First-principles data

## LaMgCu [C2/m, no. 12]
DFT-r2SCAN results
energy above hull: 24 meV/atom
cohesive energy: 3.33 eV/atom
states at Fermi level: 0.78 per eV per atom
unenhanced Sommerfeld coefficient: 5.49 mJ/(mol K²)
density: 5.10 g/cm³

## Pd5GaP [P4/mmm, no. 123]
DFT-r2SCAN results
energy above hull: 0.0 meV/atom
cohesive energy: 4.40 eV/atom
states at Fermi level: 0.12 per eV per atom
unenhanced Sommerfeld coefficient: 1.89 mJ/(mol K²)
density: 10.17 g/cm³

## Pt9CuSb2 [P4/mmm]
DFT-r2SCAN results
energy above hull: 48 meV/atom
cohesive energy: 5.19 eV/atom
states at Fermi level: 0.50 per eV per atom
unenhanced Sommerfeld coefficient: 14.2 mJ/(mol K²)
density: 17.97 g/cm³
formation energy with spin-orbit coupling: -0.143 eV/atom

## Al4Si [I4/m, no. 87]
DFT-r2SCAN results
energy above hull: 119 meV/atom
cohesive energy: 3.69 eV/atom
states at Fermi level: 0.40 per eV per atom
unenhanced Sommerfeld coefficient: 4.70 mJ/(mol K²)
density: 2.93 g/cm³

## Sc3Pd2CuIn3 [P-62m]
DFT-r2SCAN results
energy above hull: 0.0 meV/atom
cohesive energy: 4.20 eV/atom
states at Fermi level: 0.47 per eV per atom
unenhanced Sommerfeld coefficient: 10.08 mJ/(mol K²)
density: 7.38 g/cm³

## La2Zn3Al5 [P-4m2, no. 115]
DFT-r2SCAN results
energy above hull: 33 meV/atom
cohesive energy: 3.48 eV/atom
states at Fermi level: 0.22 per eV per atom
unenhanced Sommerfeld coefficient: 5.2 mJ/(mol K²)
density: 5.01 g/cm³

## ErCoSi2 [Cmcm, no. 63]
DFT-r2SCAN results
energy above hull: 2 meV/atom
states at Fermi level: 0.43 per eV per atom
unenhanced Sommerfeld coefficient: 4.08 mJ/(mol K²)
density: 7.45 g/cm³

## Fe6RhPd12 [R-3, no. 148]
DFT-r2SCAN results
energy above hull: 66 meV/atom
cohesive energy: 4.45 eV/atom
states at Fermi level: 0.65 per eV per atom
unenhanced Sommerfeld coefficient: 29.3 mJ/(mol K²)
density: 10.56 g/cm³

## CeUCu2As2O2 [P4mm, no. 99]
DFT-r2SCAN results
energy above hull: 0.0 meV/atom
cohesive energy: 5.46 eV/atom
states at Fermi level: 0.61 per eV per atom
unenhanced Sommerfeld coefficient: 11.44 mJ/(mol K²)
density: 8.87 g/cm³
formation energy with spin-orbit coupling: -1.884 eV/atom

## Ni3Pt2 [P-1, no. 2]
DFT-r2SCAN results
energy above hull: 39 meV/atom
cohesive energy: 5.14 eV/atom
states at Fermi level: 0.91 per eV per atom
unenhanced Sommerfeld coefficient: 10.70 mJ/(mol K²)
density: 14.77 g/cm³
formation energy with spin-orbit coupling: -0.070 eV/atom

## AgCu3Cr4O12 [Im-3, no. 204]
r²SCAN+U results
energy above hull: 82 meV/atom
states at Fermi level: 0.35 per eV per atom
unenhanced Sommerfeld coefficient: 16.4 mJ/(mol K²)
density: 6.13 g/cm³

## Ca2MgPt2Ga3 [Cm, no. 8]
DFT-r2SCAN results
energy above hull: 23 meV/atom
cohesive energy: 4.04 eV/atom
states at Fermi level: 0.41 per eV per atom
unenhanced Sommerfeld coefficient: 7.68 mJ/(mol K²)
density: 7.33 g/cm³
formation energy with spin-orbit coupling: -0.811 eV/atom